Calculations on GaAl3PSb3 (Pm) with PBEsol yield a lowest optical phonon at the zone centre (negative if imaginary) of 53.10 cm⁻¹, a mean linear thermal expansion coefficient at 300 K of 4.691 10⁻⁶/K, a mean Grüneisen parameter at 300 K of 0.592, a heat capacity at constant pressure at 300 K of 181.44 J/(mol K) and an entropy at 298.15 K of 252.08 J/(mol K).
With PET-OMAD-S (machine-learned potential), we obtain for Sc5YN6 (Pmmm) a lowest optical phonon at the zone centre (negative if imaginary) of 142.7 cm⁻¹, a mean linear thermal expansion coefficient at 300 K of 8.387 10⁻⁶/K, a mean Grüneisen parameter at 300 K of 1.781, a heat capacity at constant pressure at 300 K of 234.6 J/(mol K) and an entropy at 298.15 K of 200.6 J/(mol K).
Calculations on LaScP (I4/mmm) with PBEsol yield a lowest optical phonon at the zone centre (negative if imaginary) of 86.36 cm⁻¹, a mean linear thermal expansion coefficient at 300 K of 9.178 10⁻⁶/K, a mean Grüneisen parameter at 300 K of 1.146, a heat capacity at constant pressure at 300 K of 73.89 J/(mol K) and an entropy at 298.15 K of 104.88 J/(mol K).
With PET-OMAD-S (machine-learned potential), we obtain for BaSb (P-6m2) a lowest optical phonon at the zone centre (negative if imaginary) of 76.75 cm⁻¹, a mean linear thermal expansion coefficient at 300 K of 14.25 10⁻⁶/K, a thermal expansion coefficient across the c axis at 300 K of 19.49 10⁻⁶/K, a thermal expansion coefficient along the c axis at 300 K of 3.759 10⁻⁶/K, a mean Grüneisen parameter at 300 K of 1.229 and a heat capacity at constant pressure at 300 K of 49.94 J/(mol K).
With PET-OMAD-S (machine-learned potential), we obtain for L12 YTl3 a lowest optical phonon at the zone centre (negative if imaginary) of 60.39 cm⁻¹, a mean linear thermal expansion coefficient at 300 K of 19.98 10⁻⁶/K, a mean Grüneisen parameter at 300 K of 2.014, a heat capacity at constant pressure at 300 K of 102.12 J/(mol K) and an entropy at 298.15 K of 210.72 J/(mol K).
With PBEsol, we obtain for CoBi (P63/mmc) a lowest optical phonon at the zone centre (negative if imaginary) of 108.4 cm⁻¹, a mean linear thermal expansion coefficient at 300 K of 12.59 10⁻⁶/K, a thermal expansion coefficient across the c axis at 300 K of 14.98 10⁻⁶/K, a thermal expansion coefficient along the c axis at 300 K of 7.814 10⁻⁶/K, a mean Grüneisen parameter at 300 K of 2.067 and a heat capacity at constant pressure at 300 K of 50.36 J/(mol K).
With r2SCAN, we obtain for TiRuAl2 (F-43m) a lowest optical phonon at the zone centre (negative if imaginary) of 193.9 cm⁻¹, a mean linear thermal expansion coefficient at 300 K of 8.835 10⁻⁶/K, a mean Grüneisen parameter at 300 K of 1.840, a heat capacity at constant pressure at 300 K of 88.20 J/(mol K) and an entropy at 298.15 K of 94.72 J/(mol K).
Calculations on TaWN2 (Cmc21) with PBEsol yield a lowest optical phonon at the zone centre (negative if imaginary) of 130.0 cm⁻¹, a mean linear thermal expansion coefficient at 300 K of 5.348 10⁻⁶/K, a mean Grüneisen parameter at 300 K of 1.940, a heat capacity at constant pressure at 300 K of 79.68 J/(mol K) and an entropy at 298.15 K of 79.08 J/(mol K).
With PBEsol, we obtain for VNb (Cmmm) a lowest optical phonon at the zone centre (negative if imaginary) of 149.0 cm⁻¹, a mean linear thermal expansion coefficient at 300 K of 8.076 10⁻⁶/K, a mean Grüneisen parameter at 300 K of 1.677, a heat capacity at constant pressure at 300 K of 49.58 J/(mol K) and an entropy at 298.15 K of 65.00 J/(mol K).
Calculations on BePbPAs (I212121) with PET-OMAD-S (machine-learned potential) yield a lowest optical phonon at the zone centre (negative if imaginary) of 68.63 cm⁻¹, a mean linear thermal expansion coefficient at 300 K of 7.259 10⁻⁶/K, a mean Grüneisen parameter at 300 K of 0.827, a heat capacity at constant pressure at 300 K of 86.48 J/(mol K) and an entropy at 298.15 K of 119.08 J/(mol K).
With PET-OMAD-S (machine-learned potential), we obtain for SnPbSi2O8 (Cmmm) a lowest optical phonon at the zone centre (negative if imaginary) of 84.84 cm⁻¹, a mean linear thermal expansion coefficient at 300 K of 5.014 10⁻⁶/K, a mean Grüneisen parameter at 300 K of 1.143, a heat capacity at constant pressure at 300 K of 213.0 J/(mol K) and an entropy at 298.15 K of 189.5 J/(mol K).
Calculations on PtIr (Pmmn) with PBEsol yield a lowest optical phonon at the zone centre (negative if imaginary) of 90.26 cm⁻¹, a mean linear thermal expansion coefficient at 300 K of 6.984 10⁻⁶/K, a mean Grüneisen parameter at 300 K of 2.475, a heat capacity at constant pressure at 300 K of 50.40 J/(mol K) and an entropy at 298.15 K of 74.98 J/(mol K).